Calculated properties

a (015)-oriented Ta2HfB4 surface (Immm) was studied in r2SCAN, where its vacuum work function equals 4.53 eV.

Within r2SCAN, a (110) film of AuSn (about 15 Å thick, with Ag for the outermost Au) is found to have a vacuum work function of 4.15 eV.

a (301)-oriented α-diniobium carbide surface (Pnma) was studied in r2SCAN, where its vacuum work function equals 4.22 eV.

Within r2SCAN, a (001)-oriented AlCu3 surface (C2/m) is found to have a vacuum work function of 4.63 eV.

Within r2SCAN+rVV10, a (221)-oriented Zr4N surface (Cmce) is found to have a vacuum work function of 3.83 eV.

Within r2SCAN, the (110) surface plane of palladium monosilicide (PdSi) (P2_13) is found to have a vacuum work function of 4.75 eV.

Within r2SCAN, a (100)-oriented LuYO4 surface (Cm) (top layer O, then O and Lu) is found to have a vacuum work function of 6.60 eV.

The (11-20) surface of Co3Ni2 (R-3m) (3.7 Å film) was studied in PBEsol+SOC, where its vacuum work function equals 4.55 eV.

The (0001) surface of MnGe2Se4 (R-3m) was studied in r2SCAN, where its vacuum work function equals 5.18 eV.

a (110)-oriented ZnAgYLa surface (F-43m) (15.5 Å thick film) was studied in PBEsol, where its vacuum work function equals 3.15 eV.

Within r2SCAN, the (010) surface of Sc4P3S (Cmmm) (ending in Sc2PS over Sc2P2) is found to have a vacuum work function of 3.31 eV.

a (110)-oriented BeMnB3 surface (Pmn2_1) (non-spin-polarized) was studied in r2SCAN, where its vacuum work function equals 4.54 eV.

The (100) surface of Zr3S (Cmcm) (ending in Zr3S over Zr3S) was studied in r2SCAN, where its vacuum work function equals 3.10 eV.

Within r2SCAN, the (321) surface of CrGa4 (Im-3m) (no spin) is found to have a vacuum work function of 4.30 eV.

Within PBEsol, a (11-20)-oriented ordered PdIn0.5Ga0.5 surface (P6_3/mmc) (8.3 Å thick film) is found to have a vacuum work function of 4.58 eV.

a (001)-oriented RhMg3Y surface (P2_1/m) was studied in r2SCAN, where its vacuum work function equals 3.75 eV.